Task: estimate the r2SCAN+rVV10 result for Fm-3m LiCl(100) on R-3m LiRhO2(0001).
Answer: interfacial work of separation 0.606 J/m2, shortest nearest-neighbor distance across the interface 1.94 angstrom and interface dipole 1.82 eV

Q: What does r2SCAN+rVV10 give for F-43m ScPtSb(100) grown on Fm-3m MgO(100)?
A: The interfacial work of separation is 0.60 J/m2, the shortest nearest-neighbor distance across the interface is 2.29 angstrom and the interface dipole is 0.95 eV.

Task: estimate the r2SCAN+rVV10 result for the interface between CuPd(110) and corundum-structured In2O3(01−12) (remark: this method failed a lab check: a work of adhesion's change between two substrates).
Answer: interfacial work of separation 1.75 J/m2, work of adhesion (capped at twice the metal surface energy) 1.75 J/m2 and contact angle 96 degrees

Task: estimate the r2SCAN+rVV10 result for Pnma YScO3(100) grown on F-43m SiC(110).
Answer: interfacial work of separation 2.90 J/m2, shortest nearest-neighbor distance across the interface 1.69 angstrom and interface dipole -2.35 eV

Task: estimate the r2SCAN+rVV10 result for I-4 Ni3P(100) grown on P42/mnm MnO2(100) (remark: this method failed a lab check: work of separation).
Answer: interfacial work of separation 2.41 J/m2

Q: What does r2SCAN+rVV10 give for I4/m Nb5Te4(100) on P6/mmm NdGa2(0001)?
A: The interfacial work of separation is 1.51 J/m2, the shortest nearest-neighbor distance across the interface is 3.00 angstrom and the work function difference (Nb5Te4 minus NdGa2) is 0.554 eV.

Task: estimate the r2SCAN+rVV10 result for P6/mmm ThNi2(0001) grown on F-43m BAs(111)B (remark: this method failed a lab check: work of separation).
Answer: interfacial work of separation 2.77 J/m2

Task: estimate the r2SCAN+rVV10 result for P-6m2 WN(10-10) on P63/mmc RhTe(10-10).
Answer: interfacial work of separation 0.53 J/m2, shortest nearest-neighbor distance across the interface 3.01 angstrom and work function difference (WN minus RhTe) 0.48 eV

Q: What does r2SCAN+rVV10 give for Pnnm NiSb2(010) grown on Pna21 MgGeN2(010) (remark: this method failed a lab check: work of separation)?
A: The interfacial work of separation is 1.00 J/m2.

Q: What does r2SCAN+rVV10 give for F-43m SiC(110) grown on Cc Ga2Se3(010)?
A: The interfacial work of separation is 1.26 J/m2, the shortest nearest-neighbor distance across the interface is 1.98 angstrom and the interface dipole is 0.77 eV.

Task: estimate the r2SCAN+rVV10 result for P6/mmm YCo5(10-10) grown on C2/m TaAs2(100).
Answer: interfacial work of separation 2.95 J/m2, shortest nearest-neighbor distance across the interface 2.25 angstrom and work function difference (YCo5 minus TaAs2) -0.08 eV

Task: estimate the r2SCAN+rVV10 result for R-3m KErTe2(10-14) grown on I-42d CuGaSe2(110).
Answer: interfacial work of separation 0.389 J/m2, shortest nearest-neighbor distance across the interface 2.59 angstrom and interface dipole -0.392 eV

Task: estimate the r2SCAN+rVV10 result for Cmce LaOS(111) on Pnma BaSi2O5(100).
Answer: interfacial work of separation 0.64 J/m2, shortest nearest-neighbor distance across the interface 2.47 angstrom and interface dipole 1.13 eV

Task: estimate the r2SCAN+rVV10 result for I4/m Ti5Te4(110) grown on Pmmn RuB2(001).
Answer: interfacial work of separation 2.08 J/m2, shortest nearest-neighbor distance across the interface 2.30 angstrom and work function difference (Ti5Te4 minus RuB2) 0.20 eV

Task: estimate the r2SCAN+rVV10 result for CuZn(110) on GaPO4(01−12) (berlinite structure) (remark: this method failed a lab check: a work of adhesion's change between two substrates).
Answer: interfacial work of separation 0.64 J/m2, work of adhesion (capped at twice the metal surface energy) 0.64 J/m2 and contact angle 127 degrees

Q: What does r2SCAN+rVV10 give for P63/mmc Tb(10-10) on I4/mmm NbPd3(001)?
A: The interfacial work of separation is 3.58 J/m2, the shortest nearest-neighbor distance across the interface is 2.66 angstrom and the work function difference (Tb minus NbPd3) is -0.97 eV.